Computed values

Fd-3m YNi2(111) on R-3m Ba3P2O8(0001); r2SCAN+rVV10 (remark: this method failed a lab check: work of separation); work of separation per unit area: 0.76 J m⁻²
hexagonal MgMoF6 (P63/mmc); TM (remark: doubtful: it includes the strain energy of another functional's geometry); formation energy from the elements: -2.29 eV/atom
orthorhombic Sc5Si4 (Pnma); DFT (r2SCAN) (remark: metallic, and in good metals electrons carry most of the heat); Pugh's ratio B/G: 1.63; compressional wave velocity: 7.21 km/s; shear-wave speed cs: 4.19 km/s; vm: 4.65 km/s; Debye temperature θD: 519 K; minimum phonon thermal conductivity: 1.2 W m⁻¹ K⁻¹
orthorhombic SrLaPt2In4 (Amm2); DFT (r2SCAN); maximum ρλ over the transport axes: 19.8 ×10⁻¹⁶ Ω m²